Q: What does HSE06 give for Sc on Zr's site next to Y on Zr's site in monoclinic ZrO2 in P21/c?
A: The net magnetic moment of the defect with charge -2 is 0 Bohr magnetons.

Q: What does HSE06 give for a carbon-on-boron substitution (CB) in cubic boron nitride?
A: The net magnetic moment of the defect with charge +1 is 0 Bohr magnetons and the net magnetic moment of the defect with charge -1 is 0 Bohr magnetons.

Task: estimate the HSE06 result for the complex formed by a tantalum-on-hafnium substitution and a silicon-on-hafnium substitution (TaHf–SiHf) in hafnia in Pca2₁ (remark: the host may rearrange around Si_Hf–Ta_Hf(+3)).
Answer: net magnetic moment of the defect with charge +3 2 Bohr magnetons

Q: What does HSE06 give for the complex formed by a missing carbon atom and a chlorine-on-carbon substitution (VC–ClC) in 4H-silicon carbide?
A: The net magnetic moment of the defect with charge +3 is 0 Bohr magnetons and the net magnetic moment of the defect with charge +2 is 1 Bohr magnetons.

Task: estimate the HSE06 result for Al vacancy in zinc-blende AlAs in F-43m (remark: v_Al can rearrange into a lower defect; another spin is within 0.1 eV).
Answer: net magnetic moment of the defect with charge 0 3 Bohr magnetons and net magnetic moment of the defect with charge -1 2 Bohr magnetons

Task: estimate the HSE06 result for the complex formed by substitutional tin and substitutional germanium (SnC–GeC) in cubic diamond (carbon) (remark: Ge_C–Sn_C(+1) may not be converged).
Answer: net magnetic moment of the defect with charge +1 1 Bohr magnetons

Q: What does HSE06 give for the complex formed by a missing calcium atom and a missing calcium atom (VCa–VCa) in calcium fluoride in Fm3̄m (remark: the host may rearrange around v_Ca–v_Ca(-1))?
A: The net magnetic moment of the defect with charge -1 is 1 Bohr magnetons.

Task: estimate the HSE06 result for the complex formed by an yttrium-on-hafnium substitution and a scandium-on-hafnium substitution (YHf–ScHf) in ordered Hf₀.₅Zr₀.₅O₂ in Pc (alloy with ordered site occupancy) (remark: the host may rearrange around Sc_Hf–Y_Hf(+2)).
Answer: net magnetic moment of the defect with charge +2 2 Bohr magnetons

Q: What does HSE06 give for N on O's site in rutile GeO2 in P42/mnm (remark: the host may rearrange around N_O(+4))?
A: The net magnetic moment of the defect with charge +4 is 1 Bohr magnetons.

Task: estimate the HSE06 result for B on Ga's site next to Sn on Ga's site in wurtzite GaN in P63mc.
Answer: net magnetic moment of the defect with charge +1 0 Bohr magnetons

Task: estimate the HSE06 result for the complex formed by a missing molybdenum atom and a titanium-on-molybdenum substitution (VMo–TiMo) in 2H-molybdenum disulphide (remark: Ti_Mo–v_Mo(-3) may not be converged).
Answer: net magnetic moment of the defect with charge -3 1 Bohr magnetons

Task: estimate the HSE06 result for the complex formed by substitutional nitrogen and substitutional aluminum (NGe–AlGe) in diamond-cubic germanium.
Answer: net magnetic moment of the defect with charge 0 0 Bohr magnetons and net magnetic moment of the defect with charge -2 0 Bohr magnetons

Task: estimate the HSE06 result for the complex formed by a missing yttrium atom and a missing oxygen atom (VY–VO) in bixbyite yttria (remark: the host may rearrange around v_O–v_Y(+3)).
Answer: net magnetic moment of the defect with charge +3 2 Bohr magnetons

Task: estimate the HSE06 result for the complex formed by a gallium-on-silicon substitution and a carbon-on-oxygen substitution (GaSi–CO) in low quartz (silicon dioxide) (remark: C_O–Ga_Si can rearrange into a lower defect).
Answer: net magnetic moment of the defect with charge 0 1 Bohr magnetons, net magnetic moment of the defect with charge -1 2 Bohr magnetons and net magnetic moment of the defect with charge -2 1 Bohr magnetons

Task: estimate the HSE06 result for the complex formed by a magnesium-on-silicon substitution and a magnesium-on-silicon substitution (MgSi–MgSi) in β-silicon nitride (remark: the host may rearrange around Mg_Si–Mg_Si(-1)).
Answer: net magnetic moment of the defect with charge -1 1 Bohr magnetons